clerite (MnSb2S4); r²SCAN; incompressibility: 30 GPa
LaRh2Pd3 (space group Cmmm); r²SCAN; mean atomic volume: 18 Å3/atom